First-principles data

Formula	Space group	Case	Method	Remark	Result
C$_{11}$H$_{11}$IN$_2$O$_2$	P-1	-	r²SCAN+rVV10	-	hole effective mass at 24° from [01−1] 1.3 m0; hole effective mass at 29° from the normal to the bc plane 6.2 m0
HfTaW2Si2	Fmm2	neutral Ta-on-W antisite, 36-atom cell	HSE06	-	electronic density of states near the Fermi level (within about 0.4 eV) 0.507 states/eV per atom
La6PuO12	R-3	-	r2SCAN	-	net spin moment 0.11 μB/atom
Ga$_4$NP$_2$Bi	Pmm2	-	PBEsol	-	bulk modulus K 61 GPa
Cs$_2$Ag$_2$ZrTe$_4$	C222	-	r²SCAN+rVV10	-	highest lattice vibrational frequency 237 1/cm; highest zone-centre LO frequency 237 1/cm; mean vibrational frequency 94 1/cm; Debye temperature from the mean phonon frequency 181 K; maximum phonon gap 66 1/cm; zero-point vibrational energy (ZPVE) 17.5 meV/atom
crystalline W$_3$ZrN$_4$/HfO$_2$ interface, with 4.5 interfacial O atoms per nm²	-	-	r2SCAN	a learned potential made the glass	work function Φ of the detached electrode 5.537 eV
Ba$_4$Ag$_4$Si$_2$Te$_9$	Pbam	-	r²SCAN+rVV10	-	density of states effective mass for electrons 0.76 m0; effective density of states for electrons at T = 300 K 1.7e+19 per cm³; energy separation to the next conduction band 0.30 eV; hole effective mass 0.34 m0; DOS effective mass m*$_{DOS}$ (holes) 0.32 m0; effective valence band density of states (300 K) 4.6e+18 per cm³
InGa$_3$N$_4$	R3m	shear strain of +1.5% between the [1-100] and [11-20] directions	PBEsol	-	lowest ω$_{opt}$(Γ) (< 0 if imaginary) 73.66 1/cm